With MACE-MPA-0 (machine-learned potential), we obtain for Cd3MgS3Se (Amm2, #38) a cell volume of 423.3 Å³ and a number of atoms in the cell of 16. Calculations on BaGa2Sb (P4mm) with AM05 yield a volume of the conventional unit cell (4 atoms) of 115.2 Å³. With DFT-r2SCAN, we obtain for Ti2IrAl2 (P-1) a cell volume (5 atoms) of 76.38 Å³. Calculations on Rh5SbZr2 (Pbam, #55) with DFT-r2SCAN yield a unit cell volume of 256.3 Å³ and a number of formula units Z of 2.